## TaW3Se8 [#25], biaxially strained by +0.8% in the (010) plane
r2SCAN+D3(BJ) results
maximum distance from W to its first-shell neighbors: 2.546 angstrom
strain component in the direction normal to (010): -0.332 %